We ran r2SCAN, from the Fermi surface on rhombohedral Nb7O12F9 (No. 148) and found that its ⟨ħω_p⟩ is 1.03 eV.